Simulation summary

Compound	Space group	Functional	Zr 4d orbital occupancy per atom	Occupied Zr 4d band center relative to the Fermi level [eV]	Au 5d orbital occupancy per atom	Occupied Au 5d band center relative to the Fermi level [eV]	Ga 4s orbital occupancy per atom	Occupied Ga 4s band center relative to the Fermi level [eV]
hexagonal CaZrAu2Ga2	P-6m2, No. 187	DFT (r2SCAN)	3.1	-2.57	9.6	-5.25	1.3	-6.84